First-principles data

Zr7Be2Te2 (#44) was studied in r2SCAN, where its total magnetic moment per formula unit equals 0.00 μB. Ba4CuSb3O12 (#229) was studied in r2SCAN, where its total magnetic moment per formula unit equals 0.08 μB. TmPt4In (F-43m) was studied in r2SCAN (remark: 4f moments left out), where its magnetic moment equals 0.00 μB per formula unit. Within vdW-DF2, Rb3RhO4 (#139) (remark: other calculations of this phase find no net moment) is found to have a net moment of 2.0 μB per formula unit. Co5Si (#123) was studied in PBEsol, where its total magnetic moment per formula unit equals 6.22 μB. Within r2SCAN, W(PO4)N (#9) is found to have a total magnetic moment of 0.00 μB per formula unit. Within r2SCAN+rVV10, NaRaBaO (#35) is found to have a net moment of 0.00 μB per formula unit. Ge3SiO8 (#65) was studied in HSEsol, where its total spin moment equals 0.00 μB per formula unit. MoW2Co (#40) was studied in r2SCAN (remark: another spin order may be lower), where its net magnetic moment equals 2.26 μB per formula unit. Ba3TiO4(O2) (#161) was studied in r2SCAN, where its magnetic moment equals 0.00 μB per formula unit. Within r2SCAN, Li2GeVO5 (#129) is found to have a total spin moment of 1.00 μB per formula unit. SnSbSe (#156) was studied in r2SCAN+rVV10, where its net magnetic moment equals 0.00 μB per formula unit. Within r2SCAN, YAuPb (F-43m) is found to have a magnetic moment of 0.00 μB per formula unit. Within r2SCAN+rVV10, CsRbTcI6 (P312) is found to have a net magnetic moment per formula unit of 0.00 μB. La3TlN (#221) was studied in r2SCAN+rVV10, where its net moment per formula unit equals 0.00 μB. Within PBEsol, CuCrTe2 (P-4m2) (remark: another spin order may be lower) is found to have a magnetic moment of 3.0 μB per formula unit.